DFT results

Within r2SCAN+D3(BJ), hexagonal GaZnMg (P-6m2, no. 187) is found to have a computed band gap of 0.0 eV.
Within HSE06, C8H4F4N2O4 (C2/c) is found to have a computed band gap of 3.9 eV.
Within HSE06+D3(BJ), C7H4I2Se (P21/m) (on the lattice of C7H4Br2Se) is found to have a computed band gap of 1.3 eV.
A random alloy of Cu0.25Ag0.75AlSe2 (I-42d) was studied in HSE06, where its computed band gap equals 2.2 eV.
tetragonal MgYLa₂ (P4/mmm, no. 123) was studied in r2SCAN, where its computed band gap equals 0.0 eV.
BaPdP (P63/mmc) was studied in HSE06, where its computed band gap equals 0.0 eV.
monoclinic Ag₂Mn₂AsS₆ (110) (C2/m, no. 12) (10.1 Å film) was studied in HSE06 (remark: not the ground state), where its computed band gap equals 0.0 eV.
Within HSE06, RbLiV2O6 (C2/c) is found to have a computed band gap of 4.4 eV.
tetragonal CuPt₂Co (I4/mmm, no. 139) was studied in HSE06, where its computed band gap equals 0.0 eV.
Rb2P3 (Fddd) was studied in HSE06, where its computed band gap equals 1.7 eV.
Ba2PtGe (R3m) was studied in HSE06, where its computed band gap equals 0.0 eV.
trigonal Ca₂BaBr₆ (P-31m, no. 162) (+2.4% uniaxial strain along [0001]) was studied in HSE06, where its computed band gap equals 5.9 eV.